First-principles data

Crystal  Space group  System  Functional  Result
Y3Rh4In7  P-1  neutral Rh-on-In antisite (site 2 of 4), 28-atom cell, from the pure elements  SevenNet-l3i5 (machine-learned potential)  formation energy E_f -0.01 eV
IrOPY  #129  -  r2SCAN  ΔH_f -2.16 eV per atom